Calculated properties

| Crystal | Space group | Theory | Unit-cell volume (Z = 1) [Å³] | Volume per atom [Å³] |
|---|---|---|---|---|
| K2Hg2BiSb | P-6m2 | GGA-PBE | 230.4 | 38.40 |